Task: estimate the PBEsol+DMFT result for the (001) surface plane of NbNi2 intermetallic (space group I4/mmm) (film 11.7 angstroms in thickness).
Answer: largest local d moment surviving at long times in the paramagnet 0.133 μ_B, largest instantaneous d-shell moment m_inst 1.771 μ_B and QP mass enhancement 1.293

Q: What does PBEsol+DMFT give for W4VN5 (tungsten vanadium nitride) (space group P-6m2)?
A: The largest local d moment surviving at long times in the paramagnet is 0.105 μ_B, the largest instantaneous d-shell moment m_inst is 1.718 μ_B and the QP mass enhancement is 1.063.

Task: estimate the PBEsol+DMFT result for FeMn4Ni4 intermetallic (space group I4/mmm) (remark: not the ground state).
Answer: largest local d moment surviving at long times in the paramagnet 1.146 μ_B, largest instantaneous d-shell moment m_inst 2.271 μ_B and QP mass enhancement 2.159

Task: estimate the PBEsol+DMFT result for D019 Mn3Ga.
Answer: largest local d moment surviving at long times in the paramagnet 3.271 μ_B and largest instantaneous d-shell moment m_inst 3.498 μ_B